Calculated properties

According to DFT (r2SCAN), PbU [I41/amd, no. 141] has a unit cell volume (8 atoms) of 235.0 Å³.

According to DFT (r2SCAN), Al3GaZn4La2 [P-4m2, no. 115] has a unit cell volume of 198.1 Å³, a number of atoms in the cell of 10 and a volume per atom of 19.81 Å³.

At the DFT-PBEsol level, MnPt [P4/mmm] shows a unit cell volume (2 atoms) of 27.80 Å³ and a volume per atom of 13.90 Å³.

According to DFT (r2SCAN), Hf3GeC2 [P63/mmc] has a unit cell volume of 176.9 Å³ and a number of atoms in the cell of 12.

According to hybrid DFT (HSE06), SnZnCuTi [Pmmm, no. 47] has a unit cell volume of 64.48 Å³ and a number of formula units Z of 1.

According to PET-MAD-S 1.6 (machine-learned potential), Nb6TaN7 [R-3m, no. 166] has a unit cell volume (hexagonal axes, Z = 3) of 454.7 Å³ and a volume per atom of 10.83 Å³.

According to PET-OMAD-S (machine-learned potential), SnTaScAs [Pmmn, no. 59] (remark: doubtful: it relaxed to a cell whose proportions differ from the given one's by over 8%) has a unit cell volume of 163.9 Å³ and a number of atoms in the cell of 8.

At the PET-MAD-S 1.6 (machine-learned potential) level, InBPSb [P2221, no. 17] (remark: doubtful: it relaxed to a cell whose proportions differ from the given one's by over 8%) shows a unit cell volume of 167.9 Å³, a number of atoms in the cell of 8 and a volume per atom of 20.99 Å³.

At the MEAM (force field) level, MnFeNi2 [Cmmm] shows a unit cell volume (Z = 2) of 92.72 Å³.

At the BEEF-vdW level, WV6Si [Pm-3, no. 200] shows a unit cell volume of 109.5 Å³ and a number of atoms in the cell of 8.

At the DFT (r2SCAN) level, CaYbGe2N4 [I-4] shows a unit cell volume of 210.7 Å³ and a number of formula units Z of 2.

At the DFT (r2SCAN) level, ZrGaF7 [Cmme, no. 67] shows a unit cell volume of 430.2 Å³, a number of formula units Z of 4 and a volume per atom of 11.95 Å³.

At the r²SCAN+rVV10 level, SbSeF [P3m1] shows a unit cell volume of 63.48 Å³ and a number of formula units Z of 1.

According to r²SCAN+rVV10, Ag2InSbS4 [Pmn21] has a unit cell volume (Z = 2) of 381.6 Å³ and a volume per atom of 23.85 Å³.

According to DFT-PBEsol, LiCdN [P21/c] has a unit cell volume (12 atoms) of 160.2 Å³.

At the DFT (r2SCAN) level, TaNaP2 [R-3m, no. 166] shows a unit cell volume (hexagonal axes, Z = 3) of 230.3 Å³.

At the HSEsol level, RbGeI3 [Pm-3m, no. 221] shows a unit cell volume (Z = 1) of 198.2 Å³.

According to DFT-PBE, In4AsN3 [P-43m, no. 215] has a unit cell volume of 151.1 Å³ and a number of formula units Z of 1.

At the r²SCAN+U level, V3ZnCs2F12 [R-3m, no. 166] shows a unit cell volume (hexagonal axes, Z = 3) of 858.1 Å³.

According to DFT-PBEsol, Ni2PdIrSi2Ge2 [Pm, no. 6] has a unit cell volume (8 atoms) of 110.3 Å³.

At the DFT (r2SCAN) level, Sn2AgNi [P-3m1, no. 164] shows a unit cell volume (Z = 1) of 79.28 Å³ and a volume per atom of 19.82 Å³.

At the DFT-PBEsol level, Cr5Ga2C3 [R-3m] shows a unit cell volume (hexagonal axes) of 308.5 Å³ and a number of atoms in the cell of 30.

At the r²SCAN+U level, Ca2GeV2O8 [C2/m, no. 12] shows a unit cell volume of 307.6 Å³, a number of atoms in the cell of 26 and a volume per atom of 11.83 Å³.

At the DFT-PBEsol level, TaZr [P-3m1, no. 164] shows a unit cell volume (Z = 2) of 79.37 Å³.

At the DFT (r2SCAN) level, CoFe2Si [C2/m, no. 12] shows a unit cell volume of 89.62 Å³ and a number of formula units Z of 2.

At the rigid-ion Morse (force field) level, Zn2MnO3 [Cm, no. 8] shows a unit cell volume (Z = 2) of 148.2 Å³.

According to r²SCANh, CrCu16Ba7O16 [I-42m, no. 121] has a unit cell volume (Z = 2) of 1261 Å³.

At the DFT (r2SCAN) level, Ga3NiCa [Cmcm, no. 63] shows a unit cell volume (Z = 4) of 353.2 Å³ and a volume per atom of 17.66 Å³.

At the LAK level, Al3Ir2La [P6/mmm, no. 191] shows a unit cell volume (Z = 1) of 110.6 Å³.

According to DFT (r2SCAN), Cr3Sr8N8 [C2/m, no. 12] has a unit cell volume (Z = 2) of 733.4 Å³.

According to r²SCAN+rVV10, AlTaTi [P63/mmc, no. 194] has a unit cell volume (Z = 2) of 98.66 Å³ and a volume per atom of 16.44 Å³.

At the DFT (r2SCAN) level, CrCo2ZnN [P4/mmm] shows a unit cell volume of 53.40 Å³, a number of atoms in the cell of 5 and a volume per atom of 10.68 Å³.